DFT results

[r2SCAN+rVV10] LaBiRuO5 [Pnma]: cell volume V (32 atoms) = 492.8 Å³, volume per atom = 15.40 Å³
[EAM (force field)] WPb2 [P6222] (remark: doubtful: it relaxed to a cell whose proportions differ from the given one's by over 8%): cell volume (9 atoms) = 233.5 Å³
[DFT (LDA)] AgGaS2 [R3m]: conventional cell volume (hexagonal axes) = 217.5 Å³, number of atoms in the cell = 12
[DFT (r2SCAN)] In3AlSb2As2 [C2]: cell volume = 481.6 Å³, number of formula units Z = 2